DFT results

hexagonal VSe₂ (P6₃mc) / vdW-DF2 / cell volume V: 278.3 Å³ / number of formula units Z: 4 / volume per atom: 23.19 Å³
CoRhAs2 (Pmn21) / r2SCAN / cell volume V (Z = 2): 115.8 Å³
In2Ga3P2As3 (Imm2) / PBEsol / cell volume V: 473.7 Å³ / number of formula units Z: 2 / volume per atom: 23.68 Å³
Cd2P3I (C2/c) / HSE06 / cell volume V: 581.3 Å³ / number of atoms in the cell: 24
monoclinic Pr₄S₅F₂ (C2/m) / r2SCAN / cell volume V: 493.5 Å³ / number of atoms in the cell: 22 / volume per atom: 22.43 Å³
Li2SnBr6 (P-31m) / rev-vdW-DF2 / cell volume V: 243.4 Å³ / number of atoms in the cell: 9 / volume per atom: 27.05 Å³
orthorhombic CoGe₂ (Cmce) / PBEsol / cell volume V: 336.2 Å³ / number of atoms in the cell: 24
hexagonal Ir₃Rh₃V₂ (P6̄m2) / r2SCAN / cell volume V (8 atoms): 108.8 Å³
orthorhombic CuB₃O₅ (P2₁2₁2₁) / HSE06 / cell volume V: 381.6 Å³ / number of formula units Z: 4
LiAlSe2 (Pna21) / r2SCAN+D4 / cell volume V (16 atoms): 367.5 Å³
monoclinic Bi₃Ga₃Cd₃SeS₂ (Cm) / LDA / cell volume V: 668.7 Å³ / number of atoms in the cell: 24 / volume per atom: 27.86 Å³
orthorhombic ScLaO₃ / r2SCAN+U / cell volume V: 266.4 Å³ / number of atoms in the cell: 20
orthorhombic AgSbCrO₄ (Imma) / PBE+U / cell volume V: 389.2 Å³ / number of formula units Z: 4 / volume per atom: 13.90 Å³
tetragonal NbTiO₄ (I4̄m2) / SevenNet-l3i5 (machine-learned potential) / cell volume V: 152.5 Å³ / number of atoms in the cell: 12
cubic HgCdRb₂F₆ (Fm3̄m) / RPBE / cell volume V (40 atoms): 780.3 Å³ / volume per atom: 19.51 Å³
hexagonal Ru₃Nb (P6₃/mmc) / SevenNet-l3i5 (machine-learned potential) / cell volume V (8 atoms): 119.7 Å³
cubic TaLu₃N₄ (Pm3̄m) / r2SCAN / cell volume V (8 atoms): 98.56 Å³
trigonal BiSnIn₂Pd (P3m1) / r2SCAN / cell volume V: 130.6 Å³ / number of formula units Z: 1
orthorhombic Ir₅Hf₃ (Pbam) / r2SCAN / cell volume V: 261.8 Å³ / number of formula units Z: 2
orthorhombic CoYSi₂ (Cmcm) / r2SCAN / cell volume V: 257.6 Å³ / number of formula units Z: 4
tetragonal Zn₄Sr₂GeSi₃ (P4̄m2) / r2SCAN / cell volume V (10 atoms): 194.0 Å³
rhombohedral LiPF₆ (R3̄) / PET-OMAD-S (machine-learned potential) / cell volume V (hexagonal axes): 272.3 Å³ / number of formula units Z: 3
Li3Si (Immm) / r2SCAN / cell volume V: 115.3 Å³ / number of atoms in the cell: 8 / volume per atom: 14.41 Å³
14H-SiC / PBEsol / cell volume V (Z = 14): 289.2 Å³